* Ag5F2S4V in Amm2, orthorhombic: HSE06 high-frequency dielectric constant 7.55, index of refraction (n) 2.75, birefringence 0.416, below-gap reflectance 0.217, electronic polarisability 37.5 Å³ per formula unit
* C28H36S2 in P-1, triclinic: r2SCAN+rVV10 energy above the ground-state hull 75 meV per atom, atomization energy per atom 4.74 eV per atom, calculated density 1.30 g/cm^3
* CeGe2NiRu in P4/nmm, tetragonal: r2SCAN mean Bader effective charge QB of Ce 1.56 e, mean Bader effective charge QB of Ni -0.50 e, mean Bader effective charge QB of Ru -0.61 e, mean Bader effective charge QB of Ge -0.22 e
* Ba2Ca2As2O in I4/mmm: MACE-MPA-0 (machine-learned potential) volume 27.7 Å3/atom